barium silver aluminum germanide (Ba2Ag3AlGe4) (No. 115) by DFT (r2SCAN) → ΔHf -0.3 eV per atom
potassium sodium neptunium oxide (K2Na2NpO4) (No. 12) by DFT (r2SCAN) → ΔHf -2.2 eV per atom
Tl-2212 (Tl2Ba2CaCu2O8) by optB86b-vdW → ΔHf -1.7 eV per atom
W2MoSiC4 (No. 156), P3m1 ordering, 10% unlike pairs by optB88-vdW (remark: doubtful: it includes the strain energy of another functional's geometry) → ΔHf 0.3 eV per atom
MgGa3OS4Cl (P-3m1) by r²SCAN+rVV10 → ΔHf -1.3 eV per atom
VRu (Pmma) by DFT (r2SCAN) → ΔHf -0.3 eV per atom
Pd-Au-Ag compound PdAu4Ag4 (No. 139) by optPBE-vdW (remark: doubtful: it includes the strain energy of another functional's geometry) → ΔHf -0.1 eV per atom
Ba2(AsO4)F (No. 14) by r²SCAN+rVV10 → ΔHf -2.9 eV per atom
TiO(SO4) (No. 62) by hybrid DFT (HSE06) → ΔHf -2.2 eV per atom; vs observed: TiO(SO4) (phase not stated): formation enthalpy -1637 kJ/mol (298 K)
Hf2VC2N (Imm2) by hybrid DFT (HSE06) → ΔHf -1.0 eV per atom
La-Y-Co compound LaY12Co6 (No. 204) by DFT (r2SCAN) → ΔHf 0.0 eV per atom
La2CdPdO6 (P21/c) by DFT (r2SCAN) → ΔHf -2.3 eV per atom
ReIr3 (P63/mmc) by DFT (r2SCAN) → ΔHf -0.1 eV per atom
TaSn3S2Se6 (No. 156) by hybrid DFT (HSE06) (remark: doubtful: it includes the strain energy of another functional's geometry) → ΔHf -0.5 eV per atom
zirconium cobalt silicide (ZrCo3Si2) (No. 191) by DFT (r2SCAN) → ΔHf -0.6 eV per atom
Na2SbO3F (No. 107) by DFT (PBEsol) → ΔHf -1.8 eV per atom
Ti-Cu compound Ti3Cu2 (No. 139) by DFT (PBEsol) → ΔHf -0.1 eV per atom
C3Si11 (No. 160) by AM05 (remark: doubtful: it includes the strain energy of another functional's geometry) → ΔHf 0.3 eV per atom
barium scandium selenide (Ba2Sc2Se5) (No. 36) by DFT (r2SCAN) → ΔHf -2.1 eV per atom
magnesium silver titanium selenide (MgAg2TiSe4) (No. 82) by PET-OMat-S (machine-learned potential) → ΔHf -0.7 eV per atom
La-Co-Sn compound LaCoSn5 (No. 123) by DFT (r2SCAN) → ΔHf -0.2 eV per atom
Co-Ag-Cu compound Co3Ag2Cu3 (No. 156) by MACE-MPA-0 (machine-learned potential) → ΔHf 0.2 eV per atom
Ag3TaI2F6 (No. 12) by DFT (r2SCAN) → ΔHf -2.1 eV per atom
thallium vanadium oxide (Tl3VO4) (No. 44) by DFT (r2SCAN) → ΔHf -1.7 eV per atom
Ba-Pd-Sn compound BaPd3Sn (No. 74) by DFT (r2SCAN) → ΔHf -0.6 eV per atom
Tl2TeBr6 (No. 128) by vdW-DF-cx → ΔHf -0.6 eV per atom
cesium mercury sulfide (Cs2HgS2) (No. 139) by hybrid DFT (HSE06) → ΔHf -1.0 eV per atom
zinc-blende GaAs, at the r2SCAN geometry by RPA (remark: from grey As) → ΔHf -0.4 eV per atom; vs observed: formation enthalpy -17.7 kcal/mol (298 K)
Hf2ZrSiS8 (No. 111) by DFT (r2SCAN) → ΔHf -1.3 eV per atom
Sc-Ag-Au compound ScAgAu (No. 107) by DFT (r2SCAN) → ΔHf -0.6 eV per atom
Cs-Pt-Bi compound Cs2PtBi2 (No. 63) by revTPSS (remark: doubtful: it includes the strain energy of another functional's geometry) → ΔHf -0.3 eV per atom
zinc zirconium nitride (ZnZrN) (No. 57) by DFT (r2SCAN) → ΔHf -1.3 eV per atom